First-principles data

crystal & symmetry & system & method & remark & result \\
\hline
scandium monosulfide & P6_3/mmc, hexagonal & In(Sc), 1 out of 16 & DFT (r2SCAN) & - & near-Fermi-level density of states (DOS, window half-width ≈ 0.4 eV) 0.416 states/eV per atom \\
Na2Yb(CO3)2F & C2/c, monoclinic & - & DFT (r2SCAN) & - & fully spin-polarised energy range at the top of the valence band 0.09 eV; spin splitting between the conduction band edges 4.80 eV \\
C5H5NO3S & P2_1/c, monoclinic & under an applied pressure of 3 GPa & rMS-RPBEl & doubtful & hole conductivity effective mass (directional harmonic mean) 8.332 m_e \\
Rb2BaMgBr6 & P21/c & - & r2SCAN+rVV10 & - & electric field gradient V_zz at Rb -1.90 ×10²¹ V/m²; Rb-site field-gradient asymmetry parameter 0.17; abs(C_Q) for Rb 6.15 MHz; position of the highest-frequency peak in the rubidium NQR spectrum 3.09 MHz; electric field gradient V_zz at Ba 1.24 ×10²¹ V/m²; Ba-site field-gradient asymmetry parameter 0.13 \\
Mg4Au3Sn & R-3m, rhombohedral & - & DFT (r2SCAN) & - & theoretical electronic band gap E_g with SOC included 0.00 eV \\
Zr3Pb on amorphous ZrO2 & - & - & r2SCAN with HSE06 band edges & a learned potential made the glass; doubtful & φ_Bp 4.201 eV \\
Ti2IrB2 & P4/mbm, tetragonal & - & DFT (r2SCAN) & - & ρλ figure of merit along the worst transport axis 21.7 ×10⁻¹⁶ Ω m² \\
Sr2Pd6GaGe & C2/m & - & DFT (r2SCAN) & - & CIE 1976 lightness 76; a* value 0.00; CIE 1976 b* coordinate -4; C*_ab 4 \\
CuGaTeS & Cc & Si on Ga's site, in the growth that favours it most & r2SCAN with HSE06 band edges & - & formation energy with the Fermi level at midgap 0.91 eV \\
Pr5Si2O8(SeO3)3F & P-1 & O on F's site, in the growth that favours it most & r2SCAN with HSE06 band edges & - & defect formation energy of the 0 charge state for E_F at the valence band edge 1.20 eV; defect formation energy of the -1 charge state for E_F at the valence band edge 2.51 eV \\
CaAgTe2 & P4/mmm & on the lattice of CaAgSe2 & DFT-PBEsol & - & near-Fermi-level density of states (DOS, window half-width ≈ 0.2 eV) 0.391 states/eV per atom; Fermi velocity averaged over the Fermi surface 6.167 10⁵ m/s \\
Nb3SI3Br3Cl & P3m1, trigonal & - & r2SCAN+rVV10 & - & cohesive energy 4.10 eV per atom; ρ 5.31 g/cc; formation energy per atom including spin-orbit coupling -1.048 eV per atom \\
Nb4SiSe8 & R3m, rhombohedral & - & DFT (r2SCAN) & - & Nb RMS displacement per axis at 298 K 0.076 Å; Si RMS displacement per axis at 298 K 0.079 Å; Se RMS displacement per axis at 298 K 0.084 Å \\
Bi2Ge3O9 & P6_3/m, hexagonal & - & DFT (r2SCAN) & - & specific heat (300 K) 0.338 kJ/(kg K) \\
Ba2MoO3F4 & Cc, monoclinic & - & DFT (r2SCAN) & signs depend on the cell's orientation & nonlinear optical coefficient d33 -4.95 pm/V; nonlinear optical coefficient d13 2.74 pm/V; nonlinear optical coefficient d32 -1.24 pm/V; nonlinear optical coefficient d31 -1.23 pm/V; nonlinear optical coefficient d12 0.62 pm/V; nonlinear optical coefficient d11 0.33 pm/V \\
Y4GeAs2S & P2/m, monoclinic & - & DFT (r2SCAN) & - & Drude plasma frequency 2.01 eV; Fermi velocity v_F (rms) 5.71 ×10⁵ m/s; resistivity–mean free path product (ρλ) 73.3 ×10⁻¹⁶ Ω m²; minimum unscreened plasma frequency 1.79 eV; Drude plasma energy (maximum over directions) 2.14 eV; ρλ product along the best axis 63.9 ×10⁻¹⁶ Ω m² \\